DFT results

compound; symmetry; system; theory; remark; formation energy with Fermi level in mid gap [eV]
PtGeSe; Pca21; Br on Se's site, in the growth that favours it most; r2SCAN with HSE06 band edges; further charges may be stable; 0.74
RhF₃; R3̄c; fluorine monovacancy (VF), in the growth that favours it most; r2SCAN with HSE06 band edges; -; 1.92
Be₂Si₂As₃P; C2; substitutional niobium on the silicon site (NbSi), in the growth that favours it most; r2SCAN with HSE06 band edges; -; 2.56
BaSr3F8; Pm-3m; Sr on Ba's site, in the growth that favours it most; r2SCAN with HSE06 band edges; Its formation energy is below zero at every Fermi level, so either the crystal takes up this defect in bulk, or a competing phase that would limit it isn't listed; -0.31